DFT results

Calculations on ordered Ge0.125Si0.875 in Cm, No. 8 (initial symmetry: Cm (No. 8)) with Tersoff (force field) yield an energy per atom referenced to the P1 structure of 0.00 meV atom⁻¹.